Simulation summary

tetragonal LaMnSbO (P4/nmm) / PBE / unit cell volume (8 atoms): 170.5 Å³
rhombohedral iron chromium fluoride (FeCrF6) (R-3) / r2SCAN+U / cell volume (hexagonal axes): 289.4 Å³ / number of atoms in the cell: 24
SnGeSi2O8 (P-1) / PBE / unit cell volume: 114.6 Å³ / number of formula units Z: 1
trigonal MgLaAu2Zn2 intermetallic (P-3m1) / PET-MAD-S 1.6 (machine-learned potential) / conventional cell volume (6 atoms): 122.1 Å³
orthorhombic strontium lutetium selenide (SrLu2Se4) (Pnma) / r²SCAN / cell volume V (Z = 4): 750.1 Å³
K2PbAs2O7 (R32) / r²SCAN / unit cell volume (hexagonal axes, Z = 3): 645.5 Å³
monoclinic AlIn3S2Se4 (Cm) / PBEsol / conventional cell volume: 629.4 Å³ / number of formula units Z: 2 / volume per atom: 31.47 Å³
orthorhombic CaRhNi intermetallic (Imma) / r2SCAN+rVV10 / conventional cell volume: 192.6 Å³ / number of atoms in the cell: 12 / volume per atom: 16.05 Å³